Calculated properties

PBEsol predicts that Cr2HfCN2 [I4/mmm] (remark: not the ground state) has a unit cell volume (Z = 2) of 118.8 Å³.
BEEF-vdW gives gadolinia [P21/m] a unit cell volume of 602.4 Å³ and a number of atoms in the cell of 40.
MACE-MPA-0 (machine-learned potential) gives MoSi2-type Zr2Pd [I4/mmm] a unit cell volume of 120.0 Å³ and a number of atoms in the cell of 6.
PET-MAD-S 1.6 (machine-learned potential) gives zinc(II) selenide a unit cell volume (Z = 4) of 181.8 Å³ and a volume per atom of 22.73 Å³.
MACE-MPA-0 (machine-learned potential) gives SrYGa [P4/nmm] a unit cell volume (Z = 2) of 194.2 Å³.
MACE-MPA-0 (machine-learned potential) predicts that NbIr2Co [Amm2] has a unit cell volume of 228.3 Å³ and a number of atoms in the cell of 16.
r2SCAN gives Ge7Si9 [P3m1] a unit cell volume of 338.7 Å³ and a number of formula units Z of 1.
r2SCAN predicts that HfGe2SiO8 [I-4m2] has a unit cell volume (24 atoms) of 253.1 Å³.
PBEsol predicts that RuNi2Ag [R-3m] has a unit cell volume (hexagonal axes, 12 atoms) of 153.3 Å³.
r2SCAN gives Ca2ScAlO5 [Ima2] a unit cell volume of 455.4 Å³, a number of atoms in the cell of 36 and a volume per atom of 12.65 Å³.
r2SCAN predicts that M'-lutetium tantalate has a unit cell volume of 143.5 Å³ and a number of formula units Z of 2.
HSE06 predicts that Cu2BeS2 [I-42d] has a unit cell volume of 289.4 Å³, a number of formula units Z of 4 and a volume per atom of 14.47 Å³.
r2SCAN predicts that Hf3AlO [Cmcm] has a unit cell volume (20 atoms) of 329.6 Å³ and a volume per atom of 16.48 Å³.
WC gives Ta2VNbO10 [Amm2] a unit cell volume (28 atoms) of 454.1 Å³.
PBEsol gives HgZn3OTe3 [R3m] a unit cell volume (hexagonal axes) of 602.9 Å³, a number of atoms in the cell of 24 and a volume per atom of 25.12 Å³.
r2SCAN predicts that Th2PON [Amm2] has a unit cell volume of 203.2 Å³ and a number of formula units Z of 2.
r2SCAN gives TaVMo8Ge3Si3 [C2] a unit cell volume of 467.0 Å³ and a number of atoms in the cell of 32.
MACE-MPA-0 (machine-learned potential) gives Ti7Ge [Pm-3] a unit cell volume (8 atoms) of 130.5 Å³.
r2SCAN predicts that BaMg5Au3 [Cmcm] has a unit cell volume (Z = 4) of 852.5 Å³.
PBEsol gives Al4NP2As [Pmm2] a unit cell volume (Z = 1) of 142.6 Å³.
r2SCAN predicts that ThNb6Sn6 [P6/mmm] has a unit cell volume of 280.2 Å³, a number of atoms in the cell of 13 and a volume per atom of 21.55 Å³.
SevenNet-l3i5 (machine-learned potential) predicts that Ba2TiZrO6 [Amm2] has a unit cell volume of 292.1 Å³ and a number of formula units Z of 2.
r2SCAN predicts that BaAgAsO4 [P-42c] has a unit cell volume (Z = 2) of 296.1 Å³.
r2SCAN gives Pt2HfSi [P63/mmc] a unit cell volume of 131.7 Å³ and a number of formula units Z of 2.
PBEsol gives La2S2Te [I4/mmm] a unit cell volume (10 atoms) of 289.7 Å³.
PBEsol predicts that AgBSSe [I212121] has a unit cell volume (16 atoms) of 272.3 Å³.
PBEsol predicts that MgLaNi2Ge2 [P-3m1] has a unit cell volume (Z = 1) of 103.5 Å³.
PBEsol gives Co4NiSi10 [R-3m] a unit cell volume (hexagonal axes, Z = 3) of 565.1 Å³.
PET-OMAD-S (machine-learned potential) predicts that RbPbBr2I [P4/mmm] has a unit cell volume (5 atoms) of 214.5 Å³.
PBE predicts that Hf2WSiO8 [I-4m2] has a unit cell volume (Z = 2) of 287.7 Å³.
optB86b-vdW gives half-Heusler MnPtSn a unit cell volume (Z = 4) of 234.6 Å³.
HSE03 predicts that Gd2B [R-3m] has a unit cell volume (hexagonal axes, 9 atoms) of 232.6 Å³ and a volume per atom of 25.84 Å³.